When monoclinic Au2 In2 Se3 Te1 (C2) is calculated with r2SCAN, the unit-cell volume (16 atoms) is 461.5 Å³.

We ran rev-vdW-DF2 on SnTa2CGe2 (P3m1) and found that its unit cell volume (Z = 1) is 114.5 Å³ and its volume per atom is 19.09 Å³.

We ran PET-OMat-S (machine-learned potential) on hexagonal Hf2 N2 Se1 (P6₃/mmc) and found that its conventional cell volume is 150.5 Å³ and its number of formula units Z is 2.

When monoclinic Cd1 Cu2 Se3 Si1 Te1 (Cm) is calculated with MS2, the unit cell volume is 373.4 Å³, the number of atoms in the cell is 16 and the volume per atom is 23.33 Å³.

When cubic Mo1 Ru1 (Pm3̄m) is calculated with vdW-DF-cx, the unit cell volume is 29.56 Å³ and the number of formula units Z is 1.

When Pb6Sb6S17 (P21212) is calculated with r2SCAN, the volume of the conventional unit cell (Z = 2) is 1471 Å³.

We ran HSE12 on monoclinic Co1 Cu1 Pt2 (C2/m) and found that its volume of the conventional unit cell is 112.0 Å³ and its number of formula units Z is 2.

When Rb2TlInF6 (I4/m) is calculated with r2SCAN+rVV10, the unit-cell volume is 383.4 Å³ and the number of atoms in the cell is 20.

We ran MACE-MPA-0 (machine-learned potential) on orthorhombic Cu1 Mo1 Ta6 W4 (Imm2) and found that its unit cell volume (24 atoms) is 402.5 Å³ and its volume per atom is 16.77 Å³.

We ran r2SCAN on CaC2-type gadolinium dicarbide and found that its unit cell volume is 86.88 Å³ and its number of formula units Z is 2.

When orthorhombic Al5 S4 Se1 (Immm) is calculated with HSE06, the cell volume is 352.4 Å³ and the number of formula units Z is 2.

We ran r2SCAN on Ti2Mo2C3As2 (P-3m1) and found that its cell volume V (9 atoms) is 111.9 Å³.